Calculated properties

When amorphous W51Y20Zr17Al12 is calculated with r²SCAN (remark: a learned potential made the glass), the density of states N(E_F) is 0.79 per eV per atom and the Sommerfeld parameter γ without mass enhancement is 2.3 ×10⁻⁴ k_B/K per atom. When amorphous Zr–Ta–Ni (59 at.% Zr, 34 at.% Ta and 7 at.% Ni) is calculated with r²SCAN (remark: a learned potential made the glass), the density of states N(E_F) is 1.1 per eV per atom and the Sommerfeld parameter γ without mass enhancement is 3.0 ×10⁻⁴ k_B/K per atom. We ran r²SCAN on amorphous WAl (atomic ratio W:Al = 70:30) (remark: a learned potential made the glass; some cells are partly ordered) and found that its density of states N(E_F) is 0.52 per eV per atom and its Sommerfeld parameter γ without mass enhancement is 1.4 ×10⁻⁴ k_B/K per atom. We ran r²SCAN on amorphous Mo–Ta–Ti (52 at.% Mo, 26 at.% Ta and 22 at.% Ti) (remark: a learned potential made the glass; some cells are partly ordered) and found that its density of states N(E_F) is 0.89 per eV per atom and its Sommerfeld parameter γ without mass enhancement is 2.5 ×10⁻⁴ k_B/K per atom.